Computed values

Calculations on In$_{3}$V$_{4}$Sc$_{2}$C$_{3}$ [#15] with r²SCAN yield a calculated bandgap energy of 0.00 eV.
With OFR2, we obtain for L21 GaTiFe$_{2}$ a calculated bandgap energy of 0.00 eV.
With HSE06, we obtain for TcSr$_{3}$Na$_{3}$O$_{8}$ [#166] a calculated bandgap energy of 1.78 eV.
With HSE06, we obtain for PdMnS$_{2}$ [#166] a calculated bandgap energy of 0.00 eV.